{"formula": "CsSn", "sg": "I41/acd", "xc": "r2SCAN shifted to the HSE06 gap", "calculated onset–gap separation (E_onset − E_gap) [eV]": 0.16, "absorption threshold for vertical transitions at α = 10 μm⁻¹ [eV]": 1.73, "α_dir(589 nm) [per μm]": 25, "ideal solar cell efficiency η (thickness L = 0.5 μm, direct absorption) [%]": 29.1}
{"formula": "AgPm2KS4", "sg": "Cmcm, orthorhombic", "xc": "r2SCAN+rVV10 shifted to the HSE06 gap", "remark": "4f levels left out", "calculated onset–gap separation (E_onset − E_gap) [eV]": 0.38, "absorption threshold for vertical transitions at α = 10 μm⁻¹ [eV]": 3.46, "α_dir(589 nm) [per μm]": 0.00, "ideal solar cell efficiency η (thickness L = 0.5 μm, direct absorption) [%]": 9.7}
{"formula": "AlGaAu2Se4", "sg": "I-4, tetragonal", "xc": "r2SCAN+rVV10 shifted to the HSE06 gap", "calculated onset–gap separation (E_onset − E_gap) [eV]": 0.04, "absorption threshold for vertical transitions at α = 10 μm⁻¹ [eV]": 2.34, "α_dir(589 nm) [per μm]": 8.0, "ideal solar cell efficiency η (thickness L = 0.5 μm, direct absorption) [%]": 22.7}
{"formula": "NbLiKBr6", "sg": "C2/c, monoclinic", "xc": "r2SCAN+rVV10 shifted to the HSE06 gap", "calculated onset–gap separation (E_onset − E_gap) [eV]": 0.04, "absorption threshold for vertical transitions at α = 10 μm⁻¹ [eV]": 3.49, "α_dir(589 nm) [per μm]": 0.00, "ideal solar cell efficiency η (thickness L = 0.5 μm, direct absorption) [%]": 13.5}
{"formula": "RbCsSe2", "sg": "P-62m, hexagonal", "xc": "r2SCAN+rVV10 shifted to the HSE06 gap", "calculated onset–gap separation (E_onset − E_gap) [eV]": 0.54, "absorption threshold for vertical transitions at α = 10 μm⁻¹ [eV]": 4.86, "α_dir(589 nm) [per μm]": 0.10, "ideal solar cell efficiency η (thickness L = 0.5 μm, direct absorption) [%]": 9.5}
{"formula": "AlRb6P3", "sg": "P21/m, monoclinic", "xc": "r2SCAN+rVV10 shifted to the HSE06 gap", "calculated onset–gap separation (E_onset − E_gap) [eV]": 0.50, "absorption threshold for vertical transitions at α = 10 μm⁻¹ [eV]": 2.25, "α_dir(589 nm) [per μm]": 4.8, "ideal solar cell efficiency η (thickness L = 0.5 μm, direct absorption) [%]": 19.6}
{"formula": "Al3AsTe3", "sg": "Cm, monoclinic", "xc": "r2SCAN+rVV10 shifted to the HSE06 gap", "calculated onset–gap separation (E_onset − E_gap) [eV]": 1.12, "absorption threshold for vertical transitions at α = 10 μm⁻¹ [eV]": 3.20, "α_dir(589 nm) [per μm]": 0.44, "ideal solar cell efficiency η (thickness L = 0.5 μm, direct absorption) [%]": 11.4}
{"formula": "BeTl2SiTe4", "sg": "I-42m, tetragonal", "xc": "r2SCAN shifted to the HSE06 gap with spin–orbit coupling", "calculated onset–gap separation (E_onset − E_gap) [eV]": 0.46, "absorption threshold for vertical transitions at α = 10 μm⁻¹ [eV]": 1.79, "α_dir(589 nm) [per μm]": 15, "ideal solar cell efficiency η (thickness L = 0.5 μm, direct absorption) [%]": 11.8}
{"formula": "PdCuLi2O4", "sg": "P2/m, monoclinic", "xc": "r2SCAN shifted to the HSE06 gap", "calculated onset–gap separation (E_onset − E_gap) [eV]": 0.40, "absorption threshold for vertical transitions at α = 10 μm⁻¹ [eV]": 3.09, "α_dir(589 nm) [per μm]": 0.00, "ideal solar cell efficiency η (thickness L = 0.5 μm, direct absorption) [%]": 9.6}
{"formula": "Ga3PSe3", "sg": "Pmn21, orthorhombic", "xc": "r2SCAN shifted to the HSE06 gap", "calculated onset–gap separation (E_onset − E_gap) [eV]": 0.45, "absorption threshold for vertical transitions at α = 10 μm⁻¹ [eV]": 3.33, "α_dir(589 nm) [per μm]": 0.97, "ideal solar cell efficiency η (thickness L = 0.5 μm, direct absorption) [%]": 17.6}
{"formula": "Cu2CaSrO4", "sg": "I4/mmm, tetragonal", "xc": "r2SCAN shifted to the HSE06 gap", "calculated onset–gap separation (E_onset − E_gap) [eV]": 0.81, "absorption threshold for vertical transitions at α = 10 μm⁻¹ [eV]": 3.10, "α_dir(589 nm) [per μm]": 0.00, "ideal solar cell efficiency η (thickness L = 0.5 μm, direct absorption) [%]": 2.6}
{"formula": "Mn6OF11", "sg": "Cm, monoclinic", "xc": "r2SCAN+U shifted to the HSE06 gap", "calculated onset–gap separation (E_onset − E_gap) [eV]": 0.22, "absorption threshold for vertical transitions at α = 10 μm⁻¹ [eV]": 2.06, "α_dir(589 nm) [per μm]": 9.1, "ideal solar cell efficiency η (thickness L = 0.5 μm, direct absorption) [%]": 15.9}
{"formula": "ScCuOS", "sg": "R-3m, rhombohedral", "xc": "r2SCAN shifted to the HSE06 gap", "calculated onset–gap separation (E_onset − E_gap) [eV]": 0.53, "absorption threshold for vertical transitions at α = 10 μm⁻¹ [eV]": 2.99, "α_dir(589 nm) [per μm]": 0.00, "ideal solar cell efficiency η (thickness L = 0.5 μm, direct absorption) [%]": 6.0}
{"formula": "wurtzite InAs", "sg": "P63mc", "xc": "r2SCAN+rVV10 shifted to the HSE06 gap", "calculated onset–gap separation (E_onset − E_gap) [eV]": 0.11, "absorption threshold for vertical transitions at α = 10 μm⁻¹ [eV]": 2.36, "α_dir(589 nm) [per μm]": 7.6, "ideal solar cell efficiency η (thickness L = 0.5 μm, direct absorption) [%]": 12.3}
{"formula": "CrSeBr", "sg": "Pmmn, orthorhombic", "xc": "r2SCAN+rVV10 shifted to the HSE06 gap", "calculated onset–gap separation (E_onset − E_gap) [eV]": 0.01, "absorption threshold for vertical transitions at α = 10 μm⁻¹ [eV]": 1.24, "ideal solar cell efficiency η (thickness L = 0.5 μm, direct absorption) [%]": 31.6}
{"formula": "SnSrS3", "sg": "Cmcm, orthorhombic", "xc": "r2SCAN shifted to the HSE06 gap", "calculated onset–gap separation (E_onset − E_gap) [eV]": 0.34, "absorption threshold for vertical transitions at α = 10 μm⁻¹ [eV]": 2.52, "α_dir(589 nm) [per μm]": 3.9, "ideal solar cell efficiency η (thickness L = 0.5 μm, direct absorption) [%]": 24.3}
{"formula": "NpPtCs2O6", "sg": "I4/mmm, tetragonal", "xc": "r2SCAN shifted to the HSE06 gap", "calculated onset–gap separation (E_onset − E_gap) [eV]": 0.48, "absorption threshold for vertical transitions at α = 10 μm⁻¹ [eV]": 2.24, "α_dir(589 nm) [per μm]": 4.3, "ideal solar cell efficiency η (thickness L = 0.5 μm, direct absorption) [%]": 17.1}
{"formula": "NbCs2Cl6", "sg": "I4/mmm, tetragonal", "xc": "r2SCAN+rVV10 shifted to the HSE06 gap", "calculated onset–gap separation (E_onset − E_gap) [eV]": 0.01, "absorption threshold for vertical transitions at α = 10 μm⁻¹ [eV]": 4.41, "α_dir(589 nm) [per μm]": 1.6, "ideal solar cell efficiency η (thickness L = 0.5 μm, direct absorption) [%]": 14.9}
{"formula": "Pd2Se3", "sg": "Cmcm, orthorhombic", "xc": "r2SCAN+rVV10 shifted to the HSE06 gap", "calculated onset–gap separation (E_onset − E_gap) [eV]": 0.46, "absorption threshold for vertical transitions at α = 10 μm⁻¹ [eV]": 1.72, "α_dir(589 nm) [per μm]": 24, "ideal solar cell efficiency η (thickness L = 0.5 μm, direct absorption) [%]": 19.9}
{"formula": "MnLiP2S6", "sg": "C2, monoclinic", "xc": "r2SCAN+rVV10 shifted to the HSE06 gap", "calculated onset–gap separation (E_onset − E_gap) [eV]": 0.20, "absorption threshold for vertical transitions at α = 10 μm⁻¹ [eV]": 1.91, "α_dir(589 nm) [per μm]": 17, "ideal solar cell efficiency η (thickness L = 0.5 μm, direct absorption) [%]": 16.5}
{"formula": "FeBa2O4", "sg": "P21/c, monoclinic", "xc": "r2SCAN+U shifted to the HSE06 gap", "calculated onset–gap separation (E_onset − E_gap) [eV]": 0.00, "absorption threshold for vertical transitions at α = 10 μm⁻¹ [eV]": 2.53, "α_dir(589 nm) [per μm]": 0.00, "ideal solar cell efficiency η (thickness L = 0.5 μm, direct absorption) [%]": 10.3}
{"formula": "CeTlSe2", "sg": "R-3m, rhombohedral", "xc": "r2SCAN+rVV10 shifted to the HSE06 gap", "calculated onset–gap separation (E_onset − E_gap) [eV]": 0.11, "absorption threshold for vertical transitions at α = 10 μm⁻¹ [eV]": 4.03, "α_dir(589 nm) [per μm]": 0.00, "ideal solar cell efficiency η (thickness L = 0.5 μm, direct absorption) [%]": 11.8}
{"formula": "NbBa3P3O", "sg": "Pnma, orthorhombic", "xc": "r2SCAN+rVV10 shifted to the HSE06 gap", "calculated onset–gap separation (E_onset − E_gap) [eV]": 0.21, "absorption threshold for vertical transitions at α = 10 μm⁻¹ [eV]": 2.14, "α_dir(589 nm) [per μm]": 7.0, "ideal solar cell efficiency η (thickness L = 0.5 μm, direct absorption) [%]": 22.2}
{"formula": "Rb3NpSb2Te6", "sg": "C2/m", "xc": "r2SCAN+rVV10 shifted to the HSE06 gap", "calculated onset–gap separation (E_onset − E_gap) [eV]": 0.21, "absorption threshold for vertical transitions at α = 10 μm⁻¹ [eV]": 2.26, "α_dir(589 nm) [per μm]": 0.32, "ideal solar cell efficiency η (thickness L = 0.5 μm, direct absorption) [%]": 18.0}
{"formula": "Mn3Cr2NbP6O24", "sg": "P1, triclinic", "xc": "r2SCAN+U shifted to the HSE06 gap", "calculated onset–gap separation (E_onset − E_gap) [eV]": 0.01, "absorption threshold for vertical transitions at α = 10 μm⁻¹ [eV]": 1.55, "α_dir(589 nm) [per μm]": 2.3, "ideal solar cell efficiency η (thickness L = 0.5 μm, direct absorption) [%]": 27.6}
{"formula": "MnF3", "sg": "P-1, triclinic", "xc": "r2SCAN+U shifted to the HSE06 gap", "calculated onset–gap separation (E_onset − E_gap) [eV]": 0.01, "absorption threshold for vertical transitions at α = 10 μm⁻¹ [eV]": 3.50, "α_dir(589 nm) [per μm]": 0.00, "ideal solar cell efficiency η (thickness L = 0.5 μm, direct absorption) [%]": 16.5}
{"formula": "ScBa3P3", "sg": "P21/c, monoclinic", "xc": "r2SCAN+rVV10 shifted to the HSE06 gap", "calculated onset–gap separation (E_onset − E_gap) [eV]": 0.08, "absorption threshold for vertical transitions at α = 10 μm⁻¹ [eV]": 2.21, "α_dir(589 nm) [per μm]": 4.1, "ideal solar cell efficiency η (thickness L = 0.5 μm, direct absorption) [%]": 20.3}
{"formula": "K3CmO3", "sg": "Imma, orthorhombic", "xc": "r2SCAN shifted to the HSE06 gap", "calculated onset–gap separation (E_onset − E_gap) [eV]": 0.19, "α_dir(589 nm) [per μm]": 0.96, "ideal solar cell efficiency η (thickness L = 0.5 μm, direct absorption) [%]": 16.1}
{"formula": "EuZr(BO3)2", "sg": "R-3", "xc": "r2SCAN shifted to the HSE06 gap", "calculated onset–gap separation (E_onset − E_gap) [eV]": 0.01, "absorption threshold for vertical transitions at α = 10 μm⁻¹ [eV]": 2.83, "α_dir(589 nm) [per μm]": 0.00, "ideal solar cell efficiency η (thickness L = 0.5 μm, direct absorption) [%]": 8.1}
{"formula": "TiMn3MgO8", "sg": "C2/m, monoclinic", "xc": "r2SCAN+U shifted to the HSE06 gap", "calculated onset–gap separation (E_onset − E_gap) [eV]": 0.58, "absorption threshold for vertical transitions at α = 10 μm⁻¹ [eV]": 3.90, "α_dir(589 nm) [per μm]": 0.00, "ideal solar cell efficiency η (thickness L = 0.5 μm, direct absorption) [%]": 5.6}
{"formula": "ReGd3O7", "sg": "Cmcm, orthorhombic", "xc": "r2SCAN shifted to the HSE06 gap", "calculated onset–gap separation (E_onset − E_gap) [eV]": 0.11, "absorption threshold for vertical transitions at α = 10 μm⁻¹ [eV]": 2.81, "α_dir(589 nm) [per μm]": 1.0, "ideal solar cell efficiency η (thickness L = 0.5 μm, direct absorption) [%]": 19.9}
{"formula": "I-phase MoCu2S4", "xc": "r2SCAN+rVV10 shifted to the HSE06 gap", "calculated onset–gap separation (E_onset − E_gap) [eV]": 0.38, "absorption threshold for vertical transitions at α = 10 μm⁻¹ [eV]": 2.50, "α_dir(589 nm) [per μm]": 0.00, "ideal solar cell efficiency η (thickness L = 0.5 μm, direct absorption) [%]": 13.4}